Simulation summary

crystal & space group & system & functional & remark & result \\
\hline
scheelite-type strontium chromate & - & Tm$_\text{Sr}$ defect & r2SCAN with HSE06 band edges & further charges may be stable & free-to-bound emission linewidth at 300 K (hole capture in charge state 0) 0.65 eV \\
Ba3HfF10 & Cmcm & interstitial F & r2SCAN with HSE06 band edges & - & free-to-bound emission linewidth at 300 K (electron capture in charge state 0) 0.67 eV \\
Bi4Ge3O12 & I-43d & O vacancy & r2SCAN with HSE06 band edges & further charges may be stable & free-to-bound emission linewidth at 300 K (electron capture in charge state +2) 0.73 eV \\
Zn$_2$GeSiN$_4$ & P2$_1$ & v$_\text{Ge}$ defect & r2SCAN with HSE06 band edges & - & free-to-bound emission linewidth at 300 K (electron capture in charge state +1) 0.61 eV \\
Ba3MgTa2O9 & P-3m1 & Ba vacancy, site 2d at 1/3 2/3 0.34 & r2SCAN with HSE06 band edges & further charges may be stable & free-to-bound emission linewidth at 300 K (electron capture in charge state -1) 0.69 eV \\
KNaS & Pnma & Na vacancy & r2SCAN with HSE06 band edges & further charges may be stable & free-to-bound emission linewidth at 300 K (electron capture in charge state 0) 0.43 eV \\
red zinc diphosphide & - & Ge$_\text{P}$ defect, site 8b at 0.18 0.7 0.44 & r2SCAN with HSE06 band edges & - & free-to-bound emission linewidth at 300 K (electron capture in charge state 0) 0.23 eV \\
BaSe$_3$ (barium triselenide) & P-42$_1$m & O$_\text{Se}$ defect, site 4e at 0.19 0.69 0.48 & r2SCAN+rVV10 with HSE06 band edges & - & free-to-bound emission linewidth at 300 K (hole capture in charge state -2) 0.46 eV \\